First-principles data

r2SCAN run on trigonal Mg2Pt3Al (P-3m1, #164) finished: unscreened Drude plasma frequency ħω_p = 7.72 eV, smallest principal Drude plasma energy ħω_p = 7.56 eV, lowest plasmon excitation energy = 18.07 eV, −Re(ε)/Im(ε) at a wavelength of 633 nm = 0.74, absorptance averaged over the solar spectrum in the opaque limit = 27 %, visible transmittance T_vis at a film thickness of 10 nm = 34 %
r2SCAN run on RhZn2Al (I-4m2) finished: real part of the dielectric constant at a wavelength of 633 nm = 2.9, imaginary relative permittivity (2nk) at 633 nm = 14
r2SCAN run on tetragonal Ca2YMg (P4mm, #99) finished: largest spin magnetic moment in an atom-centered sphere = 0.27 Bohr magnetons
r2SCAN run on Na2BeSe2 (Ibam) finished: root mean square displacement (RMSD) of Se along the crystallographic a axis at 298 K = 0.121 Å, r.m.s. amplitude of vibration of selenium parallel to the b axis at 298 K = 0.115 Å, 298 K rms displacement ⟨u_c²⟩^(1/2) of selenium atoms = 0.103 Å
r2SCAN+U+rVV10 run on orthorhombic cesium tetrachlorochromate(II) (Cs2CrCl4) (Cmce, #64) finished: energy above hull (E_hull) = 0.0 meV/atom, mass density = 3.49 g/cm³
HSE06 run on tetragonal TiW2Al5 (P4/mmm, #123), +1% uniaxial strain parallel to [110] finished: computed energy band gap = 0.00 eV
r2SCAN run on Ba2CuGaS4 (P21/m) finished: vibrational Helmholtz energy A_vib at 50 K = 29 meV/atom, vibrational Helmholtz energy A_vib at 100 K = 24 meV/atom, vibrational Helmholtz energy A_vib at 200 K = 3 meV/atom, vibrational Helmholtz energy A_vib at 298 K = -30 meV/atom, vibrational Helmholtz energy A_vib at 600 K = -173 meV/atom, vibrational Helmholtz energy A_vib at 1000 K = -422 meV/atom
r2SCAN run on hexagonal YCd3P3 (P63/mmc, #194) finished: minimum cadmium–phosphorus bond distance d_min = 2.44 Å, minimum yttrium–phosphorus bond distance d_min = 2.90 Å
HSE06 run on rhombohedral ordered CdTe0.8S0.2 (R3m, #160) finished: computed energy band gap = 1.13 eV
HSE06 run on 4H-silicon carbide (P63mc, #186), C-Si pair (C_i–Si_C) finished: metastable ε(0/+) − Ev = 1.82 eV, metastable Ec − ε(0/+) = 1.32 eV
r2SCAN run on TiNbP (Pnma) finished: single-crystal elastic constant C11 = 359 GPa, single-crystal elastic constant C12 = 142 GPa, single-crystal elastic constant C13 = 87.3 GPa, single-crystal elastic constant C22 = 319 GPa, single-crystal elastic constant C23 = 122 GPa, single-crystal elastic constant C33 = 352 GPa
PET-OMAD-S (machine-learned potential) run on orthorhombic tantalum pentoxide (Ta2O5) (Cmmm, #65), under 3 GPa pressure finished: arithmetic mean of the Voigt and Reuss shear moduli = 65.81 GPa, isotropic Young's modulus in the Voigt–Reuss–Hill (VRH) scheme = 180.6 GPa, Poisson's ratio (Hill) = 0.372, polycrystalline longitudinal elastic wave velocity vl = 6.470 km/s, isotropic aggregate VS = 2.921 km/s, elastic Debye temperature θD = 411.0 K [experiment: Ta2O5 (phase not stated): shear modulus = 58 GPa (effective C44 of textured sputtered film, surface acoustic waves), Young's modulus = 144 GPa (film, dual ion beam sputtered, after annealing), Poisson's ratio = 0.29 (film), longitudinal speed of sound = 4.8 km/s (textured polycrystalline sputtered film), transverse speed of sound = 2.6 km/s (textured polycrystalline sputtered film)]
r2SCAN run on scheelite-type lithium scandium tetrafluoride finished: high-frequency relative permittivity = 2.44, lattice contribution to the permittivity ε_latt = 7.43, refractive index (RI) = 1.56, n_max − n_min = 0.030, normal-incidence reflectance below the band gap = 0.048, electronic dipole polarizability = 4.80 Å³ per formula unit
r2SCAN run on monoclinic SrFeAsO (P21/m, #11) finished: maximum local magnetic moment = 3.62 Bohr magnetons, volume magnetization μ0M = 0.00 T, energy by which FM order is favored over the best competing order = -252 meV per magnetic atom
r2SCAN run on monoclinic ScCo3Zn9 (C2/m, #12) finished: single-crystal elastic constant C44 = 92.3 GPa, single-crystal elastic constant C55 = 51.9 GPa, single-crystal elastic constant C66 = 46.4 GPa, single-crystal elastic constant C15 = -4.0 GPa, single-crystal elastic constant C25 = -4.3 GPa, single-crystal elastic constant C35 = 4.4 GPa
r2SCAN run on Nb3VO8 (Cm), (100) surface, ending in O over Nb finished: work function φ = 4.12 eV